Computed values

r²SCAN predicts that NaTi2Cl6 (P-31m, no. 162) has an average volume per atom of 23.6 Å^3/atom.